Simulation summary

compound	symmetry	functional	result
AlPd$_2$	Pnma	DFT-r2SCAN	plasma energy ħω_p 5.04 eV; square root of the mean-square Fermi velocity 6.12 ×10⁵ m/s; ρ·λ 12.9 ×10⁻¹⁶ Ω m²; minimum unscreened plasma frequency 3.89 eV; maximum plasma energy ħω_p 5.84 eV; resistivity scaling figure of merit ρλ for the best axis 10.9 ×10⁻¹⁶ Ω m²
Sc2MgNi2	P4/mbm	DFT-r2SCAN	plasma energy ħω_p 3.92 eV; square root of the mean-square Fermi velocity 3.48 ×10⁵ m/s; ρ·λ 12.9 ×10⁻¹⁶ Ω m²; minimum unscreened plasma frequency 2.78 eV; maximum plasma energy ħω_p 4.38 eV; resistivity scaling figure of merit ρλ for the best axis 11.1 ×10⁻¹⁶ Ω m²
Fe$_2$NiRh$_9$	P4/mmm	DFT-r2SCAN	plasma energy ħω_p 4.01 eV; square root of the mean-square Fermi velocity 2.91 ×10⁵ m/s; ρ·λ 9.93 ×10⁻¹⁶ Ω m²; minimum unscreened plasma frequency 2.93 eV; maximum plasma energy ħω_p 4.45 eV; resistivity scaling figure of merit ρλ for the best axis 8.21 ×10⁻¹⁶ Ω m²
GdNiSi$_2$	Cmcm	DFT-r2SCAN	plasma energy ħω_p 4.51 eV; square root of the mean-square Fermi velocity 6.00 ×10⁵ m/s; ρ·λ 15.4 ×10⁻¹⁶ Ω m²; minimum unscreened plasma frequency 3.49 eV; maximum plasma energy ħω_p 5.03 eV; resistivity scaling figure of merit ρλ for the best axis 12.6 ×10⁻¹⁶ Ω m²
IrNi$_8$Pt$_2$	P$\bar{1}$	DFT-r2SCAN	plasma energy ħω_p 4.65 eV; square root of the mean-square Fermi velocity 3.21 ×10⁵ m/s; ρ·λ 9.32 ×10⁻¹⁶ Ω m²; minimum unscreened plasma frequency 4.47 eV; maximum plasma energy ħω_p 4.82 eV; resistivity scaling figure of merit ρλ for the best axis 8.34 ×10⁻¹⁶ Ω m²
GaLaPd	P$\bar{6}$2m	DFT-r2SCAN	plasma energy ħω_p 3.13 eV; square root of the mean-square Fermi velocity 3.26 ×10⁵ m/s; ρ·λ 19.0 ×10⁻¹⁶ Ω m²; minimum unscreened plasma frequency 2.76 eV; maximum plasma energy ħω_p 3.76 eV; resistivity scaling figure of merit ρλ for the best axis 12.9 ×10⁻¹⁶ Ω m²
TaNb3Ru2	Cmmm	DFT-r2SCAN	plasma energy ħω_p 4.32 eV; square root of the mean-square Fermi velocity 5.22 ×10⁵ m/s; ρ·λ 15.0 ×10⁻¹⁶ Ω m²; minimum unscreened plasma frequency 3.89 eV; maximum plasma energy ħω_p 4.60 eV; resistivity scaling figure of merit ρλ for the best axis 12.7 ×10⁻¹⁶ Ω m²
Li8La7Ge10	Cmmm	DFT-r2SCAN	plasma energy ħω_p 1.72 eV; square root of the mean-square Fermi velocity 3.73 ×10⁵ m/s; ρ·λ 66.3 ×10⁻¹⁶ Ω m²; minimum unscreened plasma frequency 0.99 eV; maximum plasma energy ħω_p 2.26 eV; resistivity scaling figure of merit ρλ for the best axis 40.8 ×10⁻¹⁶ Ω m²
KNpS$_3$	Pm$\bar{3}$m	r²SCAN+rVV10	plasma energy ħω_p 2.00 eV; square root of the mean-square Fermi velocity 3.27 ×10⁵ m/s; ρ·λ 45.9 ×10⁻¹⁶ Ω m²; transport spin polarization P$_t$ 100 %
AuBiZn	R$\bar{3}$m	r²SCAN+rVV10	plasma energy ħω_p 7.53 eV; square root of the mean-square Fermi velocity 11.2 ×10⁵ m/s; ρ·λ 10.1 ×10⁻¹⁶ Ω m²; minimum unscreened plasma frequency 6.27 eV; maximum plasma energy ħω_p 8.09 eV; resistivity scaling figure of merit ρλ for the best axis 8.94 ×10⁻¹⁶ Ω m²
La$_4$Y$_5$	I4/mmm	DFT-r2SCAN	plasma energy ħω_p 2.38 eV; square root of the mean-square Fermi velocity 2.90 ×10⁵ m/s; ρ·λ 27.3 ×10⁻¹⁶ Ω m²; minimum unscreened plasma frequency 2.06 eV; maximum plasma energy ħω_p 2.92 eV; resistivity scaling figure of merit ρλ for the best axis 18.0 ×10⁻¹⁶ Ω m²
Ag$_4$Au$_5$Mn	P4/mmm	DFT-r2SCAN	plasma energy ħω_p 6.23 eV; square root of the mean-square Fermi velocity 9.53 ×10⁵ m/s; ρ·λ 12.6 ×10⁻¹⁶ Ω m²; minimum unscreened plasma frequency 5.80 eV; maximum plasma energy ħω_p 6.44 eV; resistivity scaling figure of merit ρλ for the best axis 11.8 ×10⁻¹⁶ Ω m²
AlGa$_2$Hf$_3$Ir$_2$Ni	Amm2	DFT-r2SCAN	plasma energy ħω_p 1.80 eV; square root of the mean-square Fermi velocity 3.28 ×10⁵ m/s; ρ·λ 55.8 ×10⁻¹⁶ Ω m²; minimum unscreened plasma frequency 0.96 eV; maximum plasma energy ħω_p 2.80 eV; resistivity scaling figure of merit ρλ for the best axis 25.8 ×10⁻¹⁶ Ω m²
As$_3$CaPd$_4$	P4/mmm	DFT-r2SCAN	plasma energy ħω_p 4.80 eV; square root of the mean-square Fermi velocity 5.90 ×10⁵ m/s; ρ·λ 12.8 ×10⁻¹⁶ Ω m²; minimum unscreened plasma frequency 4.53 eV; maximum plasma energy ħω_p 4.93 eV; resistivity scaling figure of merit ρλ for the best axis 12.3 ×10⁻¹⁶ Ω m²
Ba$_4$I$_4$S	C2/m	r²SCAN+rVV10	plasma energy ħω_p 2.21 eV; square root of the mean-square Fermi velocity 3.85 ×10⁵ m/s; ρ·λ 40.9 ×10⁻¹⁶ Ω m²; minimum unscreened plasma frequency 1.28 eV; maximum plasma energy ħω_p 2.66 eV; resistivity scaling figure of merit ρλ for the best axis 28.8 ×10⁻¹⁶ Ω m²
Ba$_3$O$_6$Os	P$\bar{1}$	DFT-r2SCAN	plasma energy ħω_p 0.63 eV; square root of the mean-square Fermi velocity 0.99 ×10⁵ m/s; ρ·λ 154 ×10⁻¹⁶ Ω m²; minimum unscreened plasma frequency 0.32 eV; maximum plasma energy ħω_p 0.75 eV; resistivity scaling figure of merit ρλ for the best axis 110 ×10⁻¹⁶ Ω m²
ScAg2Zn	F-43m	DFT-r2SCAN	plasma energy ħω_p 5.37 eV; square root of the mean-square Fermi velocity 5.32 ×10⁵ m/s; ρ·λ 10.1 ×10⁻¹⁶ Ω m²
Au$_5$Ca$_4$Si$_3$	Cm	DFT-r2SCAN	plasma energy ħω_p 2.85 eV; square root of the mean-square Fermi velocity 3.96 ×10⁵ m/s; ρ·λ 30.5 ×10⁻¹⁶ Ω m²; minimum unscreened plasma frequency 1.76 eV; maximum plasma energy ħω_p 3.89 eV; resistivity scaling figure of merit ρλ for the best axis 15.5 ×10⁻¹⁶ Ω m²
Zr4Ga5Al	P4/m	DFT-r2SCAN	plasma energy ħω_p 3.60 eV; square root of the mean-square Fermi velocity 4.31 ×10⁵ m/s; ρ·λ 17.7 ×10⁻¹⁶ Ω m²; minimum unscreened plasma frequency 3.09 eV; maximum plasma energy ħω_p 3.83 eV; resistivity scaling figure of merit ρλ for the best axis 16.4 ×10⁻¹⁶ Ω m²
Cu2ZnInS4	I-42m	DFT-r2SCAN	plasma energy ħω_p 2.75 eV; square root of the mean-square Fermi velocity 3.24 ×10⁵ m/s; ρ·λ 22.7 ×10⁻¹⁶ Ω m²; minimum unscreened plasma frequency 2.48 eV; maximum plasma energy ħω_p 2.87 eV; resistivity scaling figure of merit ρλ for the best axis 21.5 ×10⁻¹⁶ Ω m²
C$_4$IrSc$_3$	C2/m	DFT-r2SCAN	plasma energy ħω_p 2.09 eV; square root of the mean-square Fermi velocity 3.31 ×10⁵ m/s; ρ·λ 42.7 ×10⁻¹⁶ Ω m²; minimum unscreened plasma frequency 1.28 eV; maximum plasma energy ħω_p 2.80 eV; resistivity scaling figure of merit ρλ for the best axis 26.6 ×10⁻¹⁶ Ω m²
IrPdSb$_4$	P2$_1$/c	DFT-r2SCAN	plasma energy ħω_p 3.01 eV; square root of the mean-square Fermi velocity 3.93 ×10⁵ m/s; ρ·λ 23.9 ×10⁻¹⁶ Ω m²; minimum unscreened plasma frequency 2.71 eV; maximum plasma energy ħω_p 3.31 eV; resistivity scaling figure of merit ρλ for the best axis 21.6 ×10⁻¹⁶ Ω m²
Ir$_4$RhTi	Cmmm	DFT-r2SCAN	plasma energy ħω_p 5.44 eV; square root of the mean-square Fermi velocity 4.32 ×10⁵ m/s; ρ·λ 8.06 ×10⁻¹⁶ Ω m²; minimum unscreened plasma frequency 3.99 eV; maximum plasma energy ħω_p 6.15 eV; resistivity scaling figure of merit ρλ for the best axis 6.62 ×10⁻¹⁶ Ω m²
CeCuSn	P63mc	DFT-r2SCAN	plasma energy ħω_p 0.58 eV; square root of the mean-square Fermi velocity 2.63 ×10⁵ m/s; ρ·λ 443 ×10⁻¹⁶ Ω m²; minimum unscreened plasma frequency 0.39 eV; maximum plasma energy ħω_p 0.65 eV; resistivity scaling figure of merit ρλ for the best axis 376 ×10⁻¹⁶ Ω m²
Ti5Sb3	Pnma	DFT-r2SCAN	plasma energy ħω_p 1.00 eV; square root of the mean-square Fermi velocity 1.02 ×10⁵ m/s; ρ·λ 54.7 ×10⁻¹⁶ Ω m²; minimum unscreened plasma frequency 0.98 eV; maximum plasma energy ħω_p 1.04 eV; resistivity scaling figure of merit ρλ for the best axis 50.1 ×10⁻¹⁶ Ω m²
AuCuTa$_2$	Pmm2	DFT-r2SCAN	plasma energy ħω_p 4.28 eV; square root of the mean-square Fermi velocity 5.02 ×10⁵ m/s; ρ·λ 14.3 ×10⁻¹⁶ Ω m²; minimum unscreened plasma frequency 3.46 eV; maximum plasma energy ħω_p 4.86 eV; resistivity scaling figure of merit ρλ for the best axis 10.6 ×10⁻¹⁶ Ω m²
CeGa$_6$Ni	P4/mmm	DFT-r2SCAN	plasma energy ħω_p 4.04 eV; square root of the mean-square Fermi velocity 5.49 ×10⁵ m/s; ρ·λ 18.1 ×10⁻¹⁶ Ω m²; minimum unscreened plasma frequency 3.14 eV; maximum plasma energy ħω_p 4.42 eV; resistivity scaling figure of merit ρλ for the best axis 15.9 ×10⁻¹⁶ Ω m²
Ga$_2$Mg$_2$Zn	Amm2	DFT-r2SCAN	plasma energy ħω_p 8.33 eV; square root of the mean-square Fermi velocity 12.5 ×10⁵ m/s; ρ·λ 9.42 ×10⁻¹⁶ Ω m²; minimum unscreened plasma frequency 7.49 eV; maximum plasma energy ħω_p 9.26 eV; resistivity scaling figure of merit ρλ for the best axis 7.86 ×10⁻¹⁶ Ω m²
BaYbCdSb2	Cmc21	r²SCAN+rVV10	plasma energy ħω_p 0.68 eV; square root of the mean-square Fermi velocity 1.70 ×10⁵ m/s; ρ·λ 297 ×10⁻¹⁶ Ω m²; minimum unscreened plasma frequency 0.38 eV; maximum plasma energy ħω_p 1.02 eV; resistivity scaling figure of merit ρλ for the best axis 158 ×10⁻¹⁶ Ω m²
Au11Bi3	Immm	DFT-r2SCAN	plasma energy ħω_p 4.05 eV; square root of the mean-square Fermi velocity 6.86 ×10⁵ m/s; ρ·λ 22.0 ×10⁻¹⁶ Ω m²; minimum unscreened plasma frequency 3.55 eV; maximum plasma energy ħω_p 4.83 eV; resistivity scaling figure of merit ρλ for the best axis 16.3 ×10⁻¹⁶ Ω m²
AuGaMgPd	F$\bar{4}$3m	DFT-r2SCAN	plasma energy ħω_p 8.08 eV; square root of the mean-square Fermi velocity 11.7 ×10⁵ m/s; ρ·λ 8.85 ×10⁻¹⁶ Ω m²
AgCdPu	P$\bar{6}$m2	DFT-r2SCAN	plasma energy ħω_p 3.15 eV; square root of the mean-square Fermi velocity 2.84 ×10⁵ m/s; ρ·λ 16.5 ×10⁻¹⁶ Ω m²; minimum unscreened plasma frequency 2.68 eV; maximum plasma energy ħω_p 3.92 eV; resistivity scaling figure of merit ρλ for the best axis 10.5 ×10⁻¹⁶ Ω m²